Computed values

[r2SCAN, with independent particles] orthorhombic MnIrO₄ (space group #65): film extinction coefficient at 365 nm = 1.43, film RI at 365 nm = 1.79
[r2SCAN, with independent particles] orthorhombic Nd₃PS₂ (space group #71): film extinction coefficient at 365 nm = 0.86, film RI at 365 nm = 2.52
[r2SCAN, with independent particles] tetragonal SmScSi (space group #139): film extinction coefficient at 365 nm = 2.06, film RI at 365 nm = 2.23
[r2SCAN with the gap of HSE06, with independent particles] rhombohedral NaTlO₂ (space group #166): film extinction coefficient at 365 nm = 0.40, film RI at 365 nm = 2.44
[r2SCAN+rVV10 with the gap of HSE06, with independent particles] tetragonal CuZn₂AlS₄ (space group #121): film extinction coefficient at 365 nm = 0.06, film RI at 365 nm = 2.66